Simulation summary

The Y_Al-v_N associate in w-aluminum nitride was studied in DFT-HSE06, where its transition level above valence band (+3/+2) equals 0.83 eV, its transition level below conduction band (+3/+2) equals 4.77 eV, its transition level above valence band (+2/+1) equals 1.24 eV, its transition level below conduction band (+2/+1) equals 4.36 eV, its transition level above valence band (+1/0) equals 3.76 eV and its transition level below conduction band (+1/0) equals 1.84 eV.
Within DFT-HSE06, the point defect Se_Ga in BaGa₂Se₄ [Cccm] (remark: further charges may be stable) is found to have a transition level above valence band (+3/+1) of 0.10 eV, a transition level below conduction band (+3/+1) of 2.71 eV, a transition level above valence band (+1/0) of 1.12 eV, a transition level below conduction band (+1/0) of 1.70 eV, a transition level above valence band (0/-1) of 1.47 eV and a transition level below conduction band (0/-1) of 1.35 eV.
Within DFT-HSE06, C on Sb's site in ZnAlSbTe [R3m] is found to have a transition level above valence band (0/-1) of 0.05 eV and a transition level below conduction band (0/-1) of 2.00 eV.
Within DFT-HSE06, the point defect Hᵢ in Se₂SrTe [Pm] is found to have a transition level above valence band (+1/0) of 0.94 eV and a transition level below conduction band (+1/0) of 0.00 eV.
Within DFT-HSE06, the point defect v_Si in Ag₂HgS₄Si [Pmn2₁] (remark: further charges may be stable) is found to have a transition level above valence band (+2/0) of 0.90 eV, a transition level below conduction band (+2/0) of 0.76 eV, a transition level above valence band (0/-2) of 1.16 eV, a transition level below conduction band (0/-2) of 0.50 eV, a transition level above valence band (-2/-3) of 1.56 eV and a transition level below conduction band (-2/-3) of 0.10 eV.
Within r2SCAN+rVV10 with HSE06 band edges, the point defect v_P in AlCuP₂Se₆ [R3] (Wyckoff position 3a (0, 0, 0.78)) is found to have a transition level above valence band (-2/-3) of 2.26 eV and a transition level below conduction band (-2/-3) of 0.00 eV.
N on S's site in AgMg2InS4 [I-42m] was studied in DD-RSH-CAM, where its transition level above valence band (0/-1) equals 1.65 eV and its transition level below conduction band (0/-1) equals 1.96 eV.
Within DD-RSH-CAM, the point defect Cl_S in Ag₄K₂S₃ [C2/m] (crystallographic site 4i, (x, y, z) = (0.35, 0, 0.46)) is found to have a transition level above valence band (+1/0) of 1.26 eV and a transition level below conduction band (+1/0) of 0.02 eV.